First-principles data

DFT (PBEsol) gives LiAl2 (space group P4/nmm) a cell volume V of 107.2 Å³ and a number of formula units Z of 2.

DFT-LDA predicts that Al4Sb3As (space group P-43m) has a cell volume V of 214.3 Å³ and a number of formula units Z of 1.

r2SCAN meta-GGA gives tetragonal InK₃Br₄ (space group I4/mmm, no. 139) a cell volume V (Z = 2) of 578.2 Å³ and a volume per atom of 36.14 Å³.

r2SCAN meta-GGA predicts that cubic Ir₃Pa (space group Pm3̄m, no. 221) has a cell volume V of 67.08 Å³, a number of atoms in the cell of 4 and a volume per atom of 16.77 Å³.

MACE-MPA-0 (machine-learned potential) gives orthorhombic La₁₂AlLu₂YO₄ (space group Pmm2, no. 25) a cell volume V of 543.1 Å³ and a number of formula units Z of 1.

r2SCAN meta-GGA gives tetragonal In₄Ba (space group I4/mmm, no. 139) a cell volume V of 302.8 Å³ and a number of formula units Z of 2.

r²SCAN+rVV10 predicts that monoclinic V₂O₅ (space group C2/m, no. 12) has a cell volume V (Z = 2) of 172.8 Å³.

r2SCAN meta-GGA predicts that tetragonal BiSrBaCl (space group P4/mmm, no. 123) has a cell volume V of 153.5 Å³ and a number of atoms in the cell of 4.